hybrid DFT (HSE06) gives Be on Ga's site next to In on Ga's site in β-Ga2O3 in C2/m a μ_spin(q = +1) of 2 μB, a μ_spin(q = 0) of 1 μB and a μ_spin(q = -1) of 0 μB.
hybrid DFT (HSE06) predicts that a pair made of Be substituting for Ga and Si substituting for Ga in CuAu-I ordered In0.5Ga0.5As in P-4m2, #115 (an ordered alloy) (remark: Be_Ga–Si_Ga(0) can rearrange into a lower defect) has a μ_spin(q = 0) of 0 μB.
hybrid DFT (HSE06) predicts that a pair made of Ga substituting for Hf and Mg substituting for Hf in ordered Hf0.5Zr0.5O2 in Pc, #7 (an ordered alloy) (remark: the host may rearrange around Ga_Hf–Mg_Hf(+1); another spin is within 0.1 eV) has a μ_spin(q = +1) of 0 μB.
hybrid DFT (HSE06) gives Se on Si's site next to interstitial Si in diamond cubic Si in Fd-3m (remark: Se_Si–Si_i(0) has rearranged away from the named sites) a μ_spin(q = 0) of 0 μB.
hybrid DFT (HSE06) gives a pair made of Zn substituting for In and the F interstitial in cubic In2O3 (remark: Zn_In–F_i can rearrange into a lower defect) a μ_spin(q = -1) of 1 μB and a μ_spin(q = -2) of 0 μB.
hybrid DFT (HSE06) gives a pair made of Ga substituting for Si and Ga substituting for Si in 4H-SiC in P63mc, #186 (remark: another spin is within 0.1 eV) a μ_spin(q = 0) of 0 μB.
hybrid DFT (HSE06) gives a pair made of Sr substituting for Hf and the H interstitial in polar orthorhombic HfO2 in Pca21, #29 (remark: the host may rearrange around Sr_Hf–H_i(+1)) a μ_spin(q = +1) of 0 μB.
hybrid DFT (HSE06) gives a pair made of La substituting for Al and Ti substituting for Al in sapphire (Al2O3) (remark: another spin is within 0.1 eV) a μ_spin(q = +3) of 0 μB.
hybrid DFT (HSE06) predicts that a pair made of Mg substituting for Ga and Se substituting for As in GaAs has a μ_spin(q = 0) of 0 μB.
hybrid DFT (HSE06) gives a pair made of N substituting for O and N substituting for O in monoclinic ZrO2 in P21/c, #14 (remark: another spin is within 0.1 eV) a μ_spin(q = +2) of 2 μB.
hybrid DFT (HSE06) gives Ge on La's site next to Hf on La's site in hexagonal La2O3 in P-3m1 (remark: the host may rearrange around Ge_La–Hf_La(-2)) a μ_spin(q = -2) of 0 μB.
hybrid DFT (HSE06) gives a pair made of La substituting for Ca and O substituting for F in fluorite CaF2 (remark: the host may rearrange around La_Ca–O_F(-2)) a μ_spin(q = -2) of 0 μB.
hybrid DFT (HSE06) predicts that a pair made of N substituting for O and a vacant O site in α-quartz GeO2 (remark: N_O–v_O(-1) has rearranged away from the named sites) has a μ_spin(q = -1) of 0 μB.
hybrid DFT (HSE06) gives a pair made of Sr substituting for La and a vacant La site in rhombohedral LaAlO3 (remark: Sr_La–v_La(0) has rearranged away from the named sites; the host may rearrange around Sr_La–v_La(0)) a μ_spin(q = 0) of 0 μB.
hybrid DFT (HSE06) gives a vacancy of Sb next to interstitial H in zinc-blende GaSb in F-43m (remark: v_Sb–H_i can rearrange into a lower defect) a μ_spin(q = +2) of 0 μB and a μ_spin(q = 0) of 0 μB.
hybrid DFT (HSE06) gives Be on Al's site next to Hf on Al's site in wurtzite AlN in P63mc a μ_spin(q = +1) of 1 μB, a μ_spin(q = 0) of 0 μB and a μ_spin(q = -1) of 1 μB.